Computed values

1. monoclinic Ru₄As₆BiP (Cm): HSE mixing energy relative to Ru₂As₃P and Ru₂As₃Bi in the Pm structure 14.42 meV per atom